First-principles data

Task: estimate the HSE06 result for ScCoIr$_2$B$_2$ [Cccm] (remark: doubtful: the cell and its end members may not have kept one structure).
Answer: energy of mixing ΔE$_{mix}$ (reference states: ScIr$_3$B$_2$ and ScCo$_3$B$_2$, both in space group P6/mmm) -3.163 meV atom⁻¹